Calculations on holes in the valence band of ordered Cd0.5Zn0.5Se0.5S0.5 in R3m with r²SCAN + SOC (remark: The undoped crystal's own electrons and holes change the coefficient by 10 μV/K or more up to 10¹⁸ per cm³ at 900 K, and the second set's often at heavier doping and lower temperature too. Those values hang on the gap, and on giving electrons and holes the same relaxation time. r2SCAN usually makes a gap too narrow. HSE06 gives these bands a gap of 1.49 eV) yield a thermopower S with 1e+18 carriers/cm³ at 900 K of 629 μV/K, a thermopower S with 1e+19 carriers/cm³ at 900 K of 457 μV/K, a thermopower S with 1e+20 carriers/cm³ at 900 K of 270 μV/K and a thermopower S with 1e+21 carriers/cm³ at 900 K of 122 μV/K.

Calculations on Ag2CuAsSe4 in Aem2 with PBEsol yield a crystal density of 5.906 g/cm³, an average nearest-neighbor distance of 2.411 Å, a lattice parameter a of 8.173 Å, a length of lattice vector b of 8.817 Å and a c-axis lattice parameter of 10.46 Å.

Calculations on interstitial Ge in CaGe4O9 in C2 with r²SCAN with HSE06 band edges yield a zero-phonon energy for electron capture at a centre of charge +4 of 3.28 eV and a Franck–Condon shift for electron capture at charge +4 of 2.56 eV.

Calculations on Sr4Ag2O in I4/mmm with r2SCAN yield a shear modulus G of 17.2 GPa, a Young modulus of 44.4 GPa, a Poisson's ratio ν of 0.29, a crystal density of 4.63 g/cm³, a B of 34.7 GPa and an A^U of 0.31.

Calculations on Th(HSO4)2(SO4) in P-1 with r2SCAN yield a m*_DOS (electrons) of 25 m0, an effective density of states for electrons at T = 300 K of 3.2e+21 cm⁻³, an energy offset of the second conduction band from the first of 0.00 eV, an effective mass of a hole (m*_h) of 20 m0, a valence band DOS mass of 15 m0 and a valence band effective density of states N_v at 300 K of 1.5e+21 cm⁻³.

With r²SCAN+U, we obtain for CsPuF4 in Pnma a formation energy relative to the convex hull of 13 meV per atom and a crystal density of 7.12 g/cm³.

With r2SCAN, we obtain for Cu7Ge in Fm-3m a F_vib including zero-point energy at 50 K of 29 meV per atom, a F_vib including zero-point energy at 100 K of 26 meV per atom, a F_vib including zero-point energy at 200 K of 7 meV per atom, a F_vib including zero-point energy at 298 K of -23 meV per atom, a F_vib including zero-point energy at 600 K of -157 meV per atom and a F_vib including zero-point energy at 1000 K of -395 meV per atom.

Calculations on amorphous tantalum hafnium silicon oxide (Ta0.78Hf0.17Si0.05O2.39) with r²SCAN+rVV10 (remark: a learned potential made the glass) yield a κ_min (Cahill-Pohl, 300 K) of 0.81 W/(m·K), a Cahill-Pohl lower limit to the thermal conductivity at high T of 0.88 W/(m·K), a longitudinal sound velocity of 4.22 km s⁻¹ and a transverse acoustic velocity of 2.31 km s⁻¹.

Calculations on NaSrFeF6 in P212121 with r²SCAN+U yield a valence band effective density of states N_v at 300 K of 1.5e+21 cm⁻³, an energy separation to the next valence band of the same spin of 0.00 eV and an energy separation between the spin-up and spin-down valence-band maxima of 0.86 eV.

With r2SCAN, we obtain for Rb2Cd2Be3F12 in P213 a V_zz(Be) of 0.037 ×10²¹ V/m², a Be-site field-gradient asymmetry parameter of 0.76, a magnitude of the Be quadrupole coupling constant of 0.047 MHz and a highest nuclear quadrupole resonance frequency of beryllium of 0.026 MHz.

Calculations on Ba2Rh3O9 in I23 with r2SCAN yield a local magnetic moment on Rh of 0.74 μB.

Calculations on CsAcS2 in P63/mmc with PBEsol yield a total (electronic + ionic) dielectric constant of 11.8.

With r2SCAN, we obtain for A15 Mo3Ge in Pm-3n a molybdenum 4d density of states at the Fermi energy per eV per molybdenum atom of 0.55, a germanium 4s density of states at the Fermi energy per eV per germanium atom of 0.008 and a germanium 4p density of states at the Fermi energy per eV per germanium atom of 0.10.

With r²SCAN+U, we obtain for Cs2TlCuF6 in I4/mmm a V_zz(Cs) of 1.70 ×10²¹ V/m², a Cs-site field-gradient asymmetry parameter of 0.00, a magnitude of the Cs quadrupole coupling constant of 0.141 MHz, a highest nuclear quadrupole resonance frequency of cesium of 0.030 MHz, a V_zz(Tl) of -14.5 ×10²¹ V/m² and a Tl-site field-gradient asymmetry parameter of 0.00.

With r2SCAN, we obtain for Ba2SbO2Se2 in I4/mmm a theoretical SOC-corrected band gap of 0.00 eV.

Calculations on NiCrTe3 in R-3 with r²SCAN + SOC yield an orbital contribution to the Ni magnetic moment with spins oriented along the a axis of 0.039 μB.